First-principles data

According to DFT-PBEsol, CaMg2As2 (P-3m1) (at 4 GPa) has a lowest optical phonon at the zone centre (negative if imaginary) of 119.5 cm⁻¹, a mean electronic relative permittivity of 9.144, a mean lattice thermal conductivity at 300 K of 8.361 W/(m K), a lattice thermal conductivity across the c axis at 300 K of 8.420 W/(m K), a lattice thermal conductivity along the c axis at 300 K of 8.242 W/(m K) and a mean lattice thermal conductivity at 300 K with a single isotope of each element of 8.457 W/(m K).
At the DFT-PBEsol level, PbSb2O6 (P-31m) shows a lowest optical phonon at the zone centre (negative if imaginary) of 75.97 cm⁻¹.